formula & space group & system & theory & remark & result & experiment \\
\hline
orthorhombic La3Mg4Zn4(001) slab & Immm, #71 & top layer La, then LaZn2 & r2SCAN & - & workfunction 2.6 eV & - \\
orthorhombic MgZnO2 & Pna2_1, #33 & bands: r2scan, direction: fastest, kelvin: 300, field: 300, length: 50 & Monte Carlo on r2SCAN's valleys & - & electron drift velocity at 300 kV/cm 2.04 10⁷ cm/s; average carrier energy for electrons under a 300 kV/cm applied field 0.167 eV; average electron transit velocity for the first 50 nm traveled in a 300 kV/cm field 1.92 10⁷ cm/s; MC-simulated electron mobility μ_n along the applied field 330 cm²/Vs & - \\
triclinic FePdSbO5 & P-1, #2 & - & r2SCAN+U+rVV10 & the magnetic order is undecided & maximum local magnetic moment 4.02 μ_B; magnetisation μ_0M 0.00 T; magnitude of the spin polarization at the Fermi level 0.00 %; energetic preference for ferromagnetism over the lowest-lying alternative ordering -58.3 meV per magnetic atom & - \\
orthorhombic CrFe2Ni & Cmm2, #35 & - & r2SCAN & - & imaginary part of the interband dielectric function at 0.5 eV 85; imaginary part of the interband dielectric function at 0.75 eV 62; imaginary part of the interband dielectric function at 1 eV 47; imaginary part of the interband dielectric function at 1.25 eV 37; imaginary part of the interband dielectric function at 1.5 eV 33; imaginary part of the interband dielectric function at 2 eV 30 & - \\
rhombohedral KHoS2(0001) covered by tetragonal Zr2Ni(211) & - & - & r2SCAN+rVV10 & this method failed a lab check: work of separation & work of interfacial separation 0.294 J/m² & - \\
hafnon (HfSiO4) & - & Al-B pair (Al_Si–B_Si) & HSE06 & the host may rearrange around Al_Si–B_Si(+1); Al_Si–B_Si can rearrange into a lower defect & M_tot (q = +1) 1 μ_B & - \\
tetragonal ThRhSi3 & I4mm, #107 & - & r2SCAN & - & critical temperature for superconductivity with Coulomb parameter μ* = 0.10 1.3 K; critical temperature for superconductivity with Coulomb parameter μ* = 0.16 0.26 K & - \\
tetragonal V4CoNi3Cu4 & P4mm, #99 & - & r2SCAN & - & formation energy -0.1 eV per atom & - \\
WS2 & P-6m2 & - & HSE06+D3 & - & formation energy -0.9 eV per atom & WS2 (C7, P63/mmc): formation enthalpy -259.4 kJ/mol, or -0.8962 eV/atom (298.15 K) \\
Ba3Hg10In & Immm & - & r2SCAN & - & imaginary part of the interband dielectric function at 3 eV 9.0; imaginary part of the interband dielectric function at 5 eV 2.6 & - \\
orthorhombic perovskite KNbO3(100) covered by face-centered cubic Pt(100), coincidence cell 2 & - & - & r2SCAN+rVV10 & - & minimum interfacial distance 2.07 angstrom; interface dipole 3.18 eV & - \\
SrGaSn & P63/mmc & - & r2SCAN & - & unscreened plasma energy of the conduction electrons 1.92 eV; minimum unscreened ħω_p over polarizations 1.62 eV; lowest plasmon excitation energy 12.11 eV; solar-weighted absorptance of an optically thick sample 47 %; luminous transmittance of a 10 nm thick film 17 %; bandwidth of hyperbolic dispersion 0.00 eV & - \\